Computed values

crystal; space group; case; method; remark; result
CaPdPt3B; P6/mmm; -; DFT-r2SCAN; -; B NQR frequency ν_NQR (highest line) 0.255 MHz
tetragonal Co₄Al₄Si₃Ge; I4mm, tetragonal; -; DFT-r2SCAN; -; cell volume per atom 13 Å^3/atom
monoclinic Cu₂HfSeS₂; C2/m, monoclinic; -; DFT-HSE06; -; "calculated minimum direct band gap 1.56 eV; calculated SOC-corrected band gap 1.47 eV; calculated minimum direct band gap with spin-orbit coupling 1.56 eV"
cubic Ba₂FePbO₆; Fm-3m, cubic; under 3 GPa pressure; DFT-r2SCAN; not the ground state; "length of lattice vector a 8.159 angstrom; crystal density 7.748 g/cc; average nearest-neighbor distance 2.139 angstrom; shortest Pb nearest-neighbour distance 2.158 angstrom; longest Pb bond length in the first coordination shell 2.158 angstrom; change in cell volume -2.030 %"
In3PAsSb; Cm; -; PET-OMat-S (machine-learned potential); -; "Voigt–Reuss–Hill shear modulus 24.34 GPa; modulus of elasticity (Hill average) 62.13 GPa; polycrystalline Poisson's ratio ν (Hill average) 0.276; HV (empirical estimate) 3.675 GPa; polycrystalline longitudinal sound velocity 3.905 km s⁻¹; polycrystalline transverse sound velocity 2.171 km s⁻¹"
triclinic Sr₅Ru₂N₇; P-1, triclinic; -; DFT-r2SCAN; -; "number of electrons in occupied 4d states per Ru atom 5.9; occupied Ru 4d band centre relative to the VBM -4.97 eV; number of electrons in occupied 2p states per N atom 4.3; occupied N 2p band centre relative to the VBM -3.50 eV"
pyrochlore gadolinium hafnate; -; -; DFT-r2SCAN; -; cell volume per atom 13 Å^3/atom
amorphous B35Fe35Ni30; -; -; DFT-r2SCAN; a learned potential made the glass; "isochoric specific heat capacity from harmonic phonons at 100 K 0.230 kJ/(kg K); isochoric specific heat capacity from harmonic phonons at 150 K 0.337 kJ/(kg K); isochoric specific heat capacity from harmonic phonons at 200 K 0.410 kJ/(kg K); isochoric specific heat capacity from harmonic phonons at 250 K 0.460 kJ/(kg K); isochoric specific heat capacity from harmonic phonons at 300 K 0.495 kJ/(kg K); isochoric specific heat capacity from harmonic phonons at 400 K 0.538 kJ/(kg K)"
HfPtGe; Pnma; -; r²SCAN+SOC; The undoped crystal's own electrons and holes change the coefficient by 10 μV/K or more up to 10²⁰ per cm³ at 300 K, up to 10²¹ at 600 K and up to 10²¹ at 900 K, and the second set's often at heavier doping and lower temperature too. Those values, of which some even have their sign reversed, hang on the overlap, and on giving electrons and holes the same relaxation time. HSE06 gives these bands no gap; "ratio of a-axis electrical conductivity to relaxation time at 300 K without doping 13 ×10¹⁸ per Ω m s; ratio of a-axis electrical conductivity to relaxation time at 600 K without doping 15 ×10¹⁸ per Ω m s; ratio of a-axis electrical conductivity to relaxation time at 900 K without doping 18 ×10¹⁸ per Ω m s; undoped electrical conductivity over relaxation time along the b axis at 300 K 19 ×10¹⁸ per Ω m s; undoped electrical conductivity over relaxation time along the b axis at 600 K 26 ×10¹⁸ per Ω m s; undoped electrical conductivity over relaxation time along the b axis at 900 K 34 ×10¹⁸ per Ω m s"
EuNi2B2C; I4/mmm; -; DFT-r2SCAN; -; "abs(CQ) for B 1.29 MHz; B NQR frequency ν_NQR (highest line) 0.646 MHz; zz component of the C electric-field-gradient tensor in its principal axis system -2.08 ×10²¹ V/m²; C-site field-gradient asymmetry parameter 0.02"
trigonal Co₂In₂Si₃; P-3m1, trigonal; -; DFT-r2SCAN; -; "crystal density 6.33 g/cc; E_coh per atom 4.30 eV per atom; DOS at the Fermi level 0.32 per eV per atom"
tetragonal Pt₆ZnSn; P4/mmm, tetragonal; -; DFT-r2SCAN; -; "Re(ε) at 633 nm 3.6; imaginary part of the relative permittivity at 633 nm 41"
orthorhombic Ni₆Zn₅Sn; Cmmm, orthorhombic; -; DFT-r2SCAN; -; "width of the photon-energy range with hyperbolic dispersion 0.00 eV; mean imaginary part of the interband dielectric function from 800 to 2500 nm 23"
monoclinic CeCoGa; C2/m, monoclinic; -; DFT-r2SCAN; -; "avg. Bader charge (Ce) 1.07 e; avg. Bader charge (Co) -0.65 e; avg. Bader charge (Ga) -0.42 e"
monoclinic SrSb₂B₄O₁₂; C2/c, monoclinic; -; r²SCAN shifted to the HSE06 gap; -; "threshold energy for direct absorption of 1 per micrometer 5.89 eV; calculated excess of the optical onset over the energy gap 0.45 eV; threshold energy for direct absorption of 10 per micrometer 6.40 eV; direct optical absorption coefficient α at λ = 589 nm 0.00 per μm; ideal solar cell efficiency for a 0.5 μm thick absorber with direct absorption only 0.0 %"
YScO2Te; P21/m; -; HSE06+SOC; -; "Seebeck coefficient along the maximum-conductivity direction at zero doping and T = 900 K 747 μV K⁻¹; thermopower S at 900 K (undoped, direction of second-highest electrical conductivity) -576 μV K⁻¹; Seebeck coeff. (intrinsic, 3rd most conductive direction, 900 K) -871 μV K⁻¹"